Simulation summary

Formula	Symmetry	Functional	Result
Hf$_5$FeZn$_4$	P4/mmm, No. 123	r2SCAN meta-GGA	nearest-neighbour bond length d(Hf–Fe) 2.75 angstrom; nearest-neighbour bond length d(Hf–Zn) 2.83 angstrom
Na$_2$Cd$_2$OsO$_6$	C2/m, No. 12	r2SCAN meta-GGA	nearest-neighbour bond length d(Os–O) 1.92 angstrom; nearest-neighbour bond length d(Cd–O) 2.27 angstrom; nearest-neighbour bond length d(Na–O) 2.35 angstrom
NaSr3OsO6	R-3c	r2SCAN meta-GGA	nearest-neighbour bond length d(Os–O) 1.98 angstrom; nearest-neighbour bond length d(Na–O) 2.37 angstrom; nearest-neighbour bond length d(Sr–O) 2.53 angstrom
CsV(PO$_4$)$_2$	C2/m, No. 12	r2SCAN meta-GGA	nearest-neighbour bond length d(P–O) 1.48 angstrom; nearest-neighbour bond length d(V–O) 1.82 angstrom; nearest-neighbour bond length d(Cs–O) 3.10 angstrom